Computed values

Task: estimate the rev-vdW-DF2 result for V2Sn3S2Se8 (space group P3m1, No. 156).
Answer: unit cell volume 348.3 Å³ and number of atoms in the cell 15

Q: What does r2SCAN+D4 give for GaSCl (space group Pnnm)?
A: The volume of the conventional unit cell (12 atoms) is 286.6 Å³ and the volume per atom is 23.88 Å³.

Q: What does r2SCAN+rVV10 give for TlBaSBr (space group R3m, No. 160)?
A: The cell volume V (hexagonal axes, 12 atoms) is 420.5 Å³.

Q: What does DFT-PBEsol give for Heusler Pd2TiSn?
A: The volume of the conventional unit cell (Z = 4) is 259.5 Å³.